Simulation summary

Task: estimate the r²SCAN+rVV10 with HSE06 band edges result for the β′-NbRu(101)/matlockite-type lead fluorobromide (001) interface (remark: this method failed a lab check: a barrier's change between two metals on one substrate).
Answer: n-type Schottky barrier height 0.279 eV and p-type Schottky barrier height 2.98 eV

Task: estimate the r²SCAN with HSE06 band edges result for 6H-SiC(0001) covered by titanium monotelluride (remark: this method failed its lab check).
Answer: n-type Schottky barrier height 0.42 eV and p-type Schottky barrier height 2.49 eV

Task: estimate the r²SCAN+rVV10 with HSE06 band edges result for monolayer MoSi2N4 on Ca2N (remark: this method failed a lab check: a barrier's change between two contacts, against spectra).
Answer: n-type Schottky barrier height -0.185 eV and p-type Schottky barrier height 2.562 eV

Task: estimate the r²SCAN with HSE06 band edges result for aluminum antimonide (001) covered by trichromium silicide (remark: this method failed a lab check: a barrier's change between two contacts on one III–V crystal; this method failed a lab check: a barrier's change between two nitrides or other such compounds on Si or Ge).
Answer: n-type Schottky barrier height 0.56 eV and p-type Schottky barrier height 1.01 eV

Q: What does r²SCAN+rVV10 with HSE06 band edges give for osmium(0001)/fluorite-structured calcium fluoride (111)?
A: The n-type Schottky barrier height is 3.98 eV.

Task: estimate the r²SCAN+rVV10 with HSE06 band edges result for the antimony(0001)–tungsten disulfide monolayer interface (remark: this method failed a lab check: a barrier's change between two contacts, against spectra).
Answer: n-type Schottky barrier height 0.371 eV and p-type Schottky barrier height 1.696 eV

Task: estimate the r²SCAN+rVV10 with HSE06 band edges result for the body-centered tetragonal indium(110)/monoclinic bismuth dioxide (11-1) interface (remark: this method failed a lab check: a barrier's change between two metals on one substrate).
Answer: n-type Schottky barrier height -0.06 eV and p-type Schottky barrier height 2.37 eV

Task: estimate the r²SCAN with HSE06 band edges result for silicon(110) covered by α-FeSi2, with Te segregation (remark: this method failed its lab check).
Answer: n-type Schottky barrier height 0.11 eV and p-type Schottky barrier height 1.01 eV

Q: What does r²SCAN+rVV10 with HSE06 band edges give for the WC-type zirconium monotelluride (11-20)/cubic sodium chloride (100) interface (remark: this method failed a lab check: a barrier's change between two metals on one substrate)?
A: The n-type Schottky barrier height is 0.996 eV and the p-type Schottky barrier height is 5.69 eV.

Q: What does r²SCAN+rVV10 with HSE06 band edges give for Pm-3m YB6(110) on I-42d CdSiAs2(101) (remark: this method failed a lab check: a barrier's change between two metals on one substrate)?
A: The n-type Schottky barrier height is 1.06 eV and the p-type Schottky barrier height is 0.40 eV.

Q: What does r²SCAN with HSE06 band edges give for F-terminated diamond(110) covered by gallium (remark: this method failed its lab check)?
A: The n-type Schottky barrier height is 0.75 eV and the p-type Schottky barrier height is 4.54 eV.

Q: What does r²SCAN with HSE06 band edges give for EuSi2 on SiGe(001)?
A: The n-type Schottky barrier height is 0.80 eV and the p-type Schottky barrier height is 0.23 eV.